Calculations on K5Np3O12 (space group #189) with r2SCAN+U yield a per-atom electron population of the occupied K(3p) states of 6.0, an occupied K 3p band centre relative to E_F of -12.03 eV, a per-atom electron population of the occupied Np(6d) states of 1.7, an occupied Np 6d band centre relative to E_F of -3.55 eV, a per-atom electron population of the occupied Np(5f) states of 3.6 and an occupied Np 5f band centre relative to E_F of -1.89 eV. Calculations on La4NiAl (space group #11) with r2SCAN yield a per-atom electron population of the occupied La(5d) states of 2.3, an occupied La 5d band centre relative to E_F of -1.41 eV, a per-atom electron population of the occupied La(4f) states of 0.1, an occupied La 4f band centre relative to E_F of -1.14 eV, a per-atom electron population of the occupied Ni(3d) states of 8.8 and an occupied Ni 3d band centre relative to E_F of -2.15 eV. With r2SCAN, we obtain for Ca3SiO (space group #74) a per-atom electron population of the occupied Si(3p) states of 4.4, an occupied Si 3p band center relative to the valence band maximum of -1.48 eV, a per-atom electron population of the occupied O(2p) states of 5.4 and an occupied O 2p band center relative to the valence band maximum of -4.98 eV. With r2SCAN, we obtain for WPt3 (space group #139) a per-atom electron population of the occupied W(5d) states of 4.8, an occupied W 5d band centre relative to E_F of -3.60 eV, a per-atom electron population of the occupied Pt(5d) states of 8.9 and an occupied Pt 5d band centre relative to E_F of -4.17 eV. Calculations on La2Au3Ga4Al (space group P-4m2) with r2SCAN yield a per-atom electron population of the occupied Ga(4s) states of 1.2, an occupied Ga 4s band centre relative to E_F of -6.64 eV, a per-atom electron population of the occupied Ga(4p) states of 2.3, an occupied Ga 4p band centre relative to E_F of -3.07 eV, a per-atom electron population of the occupied Al(3p) states of 2.1 and an occupied Al 3p band centre relative to E_F of -3.62 eV. With r2SCAN, we obtain for LaPa3N6 (space group #11) a per-atom electron population of the occupied Pa(5f) states of 1.6, an occupied Pa 5f band center relative to the valence band maximum of -1.45 eV, a per-atom electron population of the occupied N(2p) states of 3.8 and an occupied N 2p band center relative to the valence band maximum of -1.93 eV. Calculations on CaCu2Ge (space group #194) with r2SCAN yield a per-atom electron population of the occupied Cu(3d) states of 9.8, an occupied Cu 3d band centre relative to E_F of -3.51 eV, a per-atom electron population of the occupied Ge(4s) states of 1.6, an occupied Ge 4s band centre relative to E_F of -9.27 eV, a per-atom electron population of the occupied Ge(4p) states of 3.9 and an occupied Ge 4p band centre relative to E_F of -3.26 eV. With r2SCAN, we obtain for PbZr3O4F6 (space group #225) a per-atom electron population of the occupied O(2p) states of 4.9, an occupied O 2p band center relative to the valence band maximum of -3.04 eV, a per-atom electron population of the occupied F(2p) states of 5.6 and an occupied F 2p band center relative to the valence band maximum of -4.57 eV. With r2SCAN, we obtain for Sc6Ir5Sn (space group Immm) a per-atom electron population of the occupied Sn(5p) states of 3.1 and an occupied Sn 5p band centre relative to E_F of -3.58 eV. Calculations on CaRhPdAl5 (space group #44) with r2SCAN yield a per-atom electron population of the occupied Rh(4d) states of 8.6, an occupied Rh 4d band centre relative to E_F of -3.03 eV, a per-atom electron population of the occupied Pd(4d) states of 9.4, an occupied Pd 4d band centre relative to E_F of -4.23 eV, a per-atom electron population of the occupied Al(3p) states of 2.2 and an occupied Al 3p band centre relative to E_F of -3.36 eV. With r2SCAN+U, we obtain for TmCuB5O10 (space group #72) a per-atom electron population of the occupied Tm(5d) states of 1.1, an occupied Tm 5d band center relative to the valence band maximum of -3.81 eV, a per-atom electron population of the occupied Cu(3d) states of 9.2, an occupied Cu 3d band center relative to the valence band maximum of -3.00 eV, a per-atom electron population of the occupied B(2p) states of 1.1 and an occupied B 2p band center relative to the valence band maximum of -5.57 eV. Calculations on TiGe2 (space group Cmcm) with r2SCAN yield a per-atom electron population of the occupied Ti(3d) states of 3.1, an occupied Ti 3d band centre relative to E_F of -2.29 eV, a per-atom electron population of the occupied Ge(4s) states of 1.4, an occupied Ge 4s band centre relative to E_F of -9.23 eV, a per-atom electron population of the occupied Ge(4p) states of 2.8 and an occupied Ge 4p band centre relative to E_F of -4.25 eV. Calculations on Cu2AuAl (space group I4/mmm) with r2SCAN yield a per-atom electron population of the occupied Cu(3d) states of 9.8, an occupied Cu 3d band centre relative to E_F of -3.08 eV, a per-atom electron population of the occupied Au(5d) states of 9.6, an occupied Au 5d band centre relative to E_F of -5.77 eV, a per-atom electron population of the occupied Al(3p) states of 2.6 and an occupied Al 3p band centre relative to E_F of -4.36 eV. With r2SCAN+rVV10, we obtain for PdTe2Se4I2 (space group P-1) a per-atom electron population of the occupied Pd(4d) states of 9.2, an occupied Pd 4d band center relative to the valence band maximum of -2.45 eV, a per-atom electron population of the occupied Te(5s) states of 1.9, an occupied Te 5s band center relative to the valence band maximum of -11.36 eV, a per-atom electron population of the occupied Te(5p) states of 3.6 and an occupied Te 5p band center relative to the valence band maximum of -3.49 eV. With r2SCAN, we obtain for ScAgIn (space group #189) a per-atom electron population of the occupied Sc(3d) states of 1.8, an occupied Sc 3d band centre relative to E_F of -1.81 eV, a per-atom electron population of the occupied Ag(4d) states of 9.7, an occupied Ag 4d band centre relative to E_F of -5.62 eV, a per-atom electron population of the occupied In(5s) states of 1.3 and an occupied In 5s band centre relative to E_F of -6.12 eV. Calculations on TmRu2Ge2 (space group I4/mmm) with r2SCAN yield a per-atom electron population of the occupied Ge(4p) states of 2.8 and an occupied Ge 4p band centre relative to E_F of -3.66 eV.